Simulation summary

r2SCAN gives AmCs2O4 in I4/mmm a magnetic moment of 0.00 μB/formula unit. r2SCAN gives Ge2InSm2 in P4/mbm (remark: 4f moments left out) a magnetic moment of 0.00 μB/formula unit. AM05 gives Bi2RuFeO6 in R3 (remark: another spin order may be lower) a magnetic moment of 3.93 μB/formula unit. r2SCAN gives MoReS3Se in P3m1 (remark: another spin order may be lower) a magnetic moment of 0.77 μB/formula unit. r2SCAN gives FeCoAs in P-62m (remark: the magnetic order is undecided) a magnetic moment of 0.00 μB/formula unit. r2SCAN gives BDy2Re2Si2 in C2/m (remark: 4f moments left out) a magnetic moment of 0.00 μB/formula unit. r2SCAN+rVV10 predicts that Cl5CuK3 in Ibam has a magnetic moment of 1.00 μB/formula unit. r2SCAN predicts that Hf2Re6Y in I41/amd has a magnetic moment of 0.00 μB/formula unit. HSE06 predicts that scheelite calcium tungstate has a magnetic moment of 0.00 μB/formula unit. r2SCAN gives Ni2Sc5Te2 in Pnma a magnetic moment of 0.00 μB/formula unit. r2SCAN gives AsSc5Se4 in R-3m a magnetic moment of 0.00 μB/formula unit. HSEsol gives BaCd2P2 in P-3m1 a magnetic moment of 0.00 μB/formula unit.